Simulation summary

At the SCAN level, B2AsBi (P-4m2) shows a formation energy per atom of 0.50 eV/atom.
According to r2SCAN, tetragonal RhCuAl2 (P4/mmm, No. 123) has a formation energy per atom of -0.70 eV/atom.
According to r2SCAN, CsLa(SO4)2 (P21/c) has a formation energy per atom of -2.30 eV/atom.
According to r2SCAN, rhombohedral LaPt5Sn (R-3m, No. 166) has a formation energy per atom of -0.78 eV/atom.
At the r²SCAN+U+rVV10 level, trigonal Cs2LiMoCl6 (P-3m1, No. 164) shows a formation energy per atom of -1.95 eV/atom.
According to PBE, La2SbO3(BO3) (Pm) has a formation energy per atom of -2.66 eV/atom.
At the vdW-DF-cx level, Bi2ScS4Br (C2/m) shows a formation energy per atom of -0.99 eV/atom.
At the r2SCAN level, monoclinic RbPb3O6 (C2/m, No. 12) shows a formation energy per atom of -1.08 eV/atom.
According to r2SCAN, ThTa8Ru (P4/nmm) (no spin) has a formation energy per atom of -0.07 eV/atom.
According to PBE, tetragonal Bi2OS2 (P4/nmm, No. 129) has a formation energy per atom of -0.66 eV/atom.
According to r2SCAN, KLu2Zn4Ge2 (P-3m1) has a formation energy per atom of -0.43 eV/atom.
At the PBE+U level, tetragonal CsFeO2 (I-42d, No. 122) shows a formation energy per atom of -1.75 eV/atom.